Computed values

Within PET-MAD-S 1.6 (machine-learned potential), NbBe2 (space group P6/mmm) is found to have a unit-cell volume (Z = 1) of 34.53 Å³ and a volume per atom of 11.51 Å³.

Within DFT (r2SCAN), SrRa3S4 (space group Cmmm) is found to have a unit-cell volume (Z = 2) of 546.1 Å³ and a volume per atom of 34.13 Å³.

Within DFT (r2SCAN), Au2LaSbAs (space group P4/nmm) is found to have a unit-cell volume (10 atoms) of 236.2 Å³.

NdAuIn3 (space group I4mm) was studied in DFT-PBEsol, where its unit-cell volume (10 atoms) equals 246.4 Å³.

Within r²SCAN+rVV10, PbSnSr2O6 (space group Cm) is found to have a unit-cell volume (20 atoms) of 309.9 Å³.

Within DFT (r2SCAN), Nb2GaC (space group R-3m) is found to have a unit-cell volume (hexagonal axes, Z = 3) of 175.2 Å³.

MoZrS4 (space group Pm) was studied in rVV10, where its unit-cell volume equals 121.6 Å³, its number of formula units Z equals 1 and its volume per atom equals 20.27 Å³.

PtPd15Fe4 (space group P4/mmm) was studied in DFT (r2SCAN), where its unit-cell volume equals 290.2 Å³, its number of atoms in the cell equals 20 and its volume per atom equals 14.51 Å³.

Within DFT-PBE, Cd2SiO4 (space group I4/mmm) is found to have a unit-cell volume of 152.3 Å³ and a number of formula units Z of 2.

ScLuTe2 (space group P-3m1) was studied in PET-OMat-S (machine-learned potential), where its unit-cell volume (16 atoms) equals 426.0 Å³.

Within MACE-MPA-0 (machine-learned potential), PtRu7 (space group Fmm2) is found to have a unit-cell volume of 447.4 Å³ and a number of formula units Z of 4.

LuCsSeTe (space group R3m) was studied in r²SCAN+D3(BJ)-ATM+SOC, where its unit-cell volume (hexagonal axes) equals 408.6 Å³ and its number of formula units Z equals 3.

Cu4KSe3 (space group P4/mmm) was studied in DFT-PBEsol, where its unit-cell volume (8 atoms) equals 150.3 Å³.

Within PET-OMat-S (machine-learned potential), CeSb5 (space group C2/m) is found to have a unit-cell volume (12 atoms) of 334.8 Å³.

Zn6AgZr2 (space group P6/mmm) was studied in DFT (r2SCAN), where its unit-cell volume (Z = 1) equals 148.7 Å³ and its volume per atom equals 16.52 Å³.

Ni4HoC4 (space group P4_2/nmc) was studied in DFT-PBE, where its unit-cell volume (Z = 2) equals 171.5 Å³.

CaSbBr (space group Fmmm) was studied in revPBE+D3(BJ), where its unit-cell volume equals 665.8 Å³, its number of formula units Z equals 8 and its volume per atom equals 27.74 Å³.

ZnK2GeCl6 (space group R3) was studied in DFT-PBEsol, where its unit-cell volume (hexagonal axes) equals 928.3 Å³, its number of atoms in the cell equals 30 and its volume per atom equals 30.94 Å³.

Ga2CrNpO8 (space group Cmmm) was studied in DFT (r2SCAN), where its unit-cell volume (Z = 2) equals 258.7 Å³ and its volume per atom equals 10.78 Å³.

InAlSc4Se2 (space group P2/m) was studied in SevenNet-l3i5 (machine-learned potential), where its unit-cell volume equals 174.2 Å³ and its number of formula units Z equals 1.

Sb2Se2Te (space group R-3m) was studied in PET-MAD-S 1.6+D3(BJ) (machine-learned potential), where its unit-cell volume (hexagonal axes, Z = 3) equals 431.4 Å³ and its volume per atom equals 28.76 Å³.

Within hybrid DFT (HSE06), TlF3 (space group P63/m) is found to have a unit-cell volume (Z = 2) of 104.6 Å³ and a volume per atom of 13.07 Å³.

Ti5Se6 (space group R-3m) was studied in vdW-DF2, where its unit-cell volume (hexagonal axes) equals 708.9 Å³ and its number of formula units Z equals 3.

Zr2PbCaO6 (space group Amm2) was studied in DFT-PBEsol, where its unit-cell volume (20 atoms) equals 275.0 Å³ and its volume per atom equals 13.75 Å³.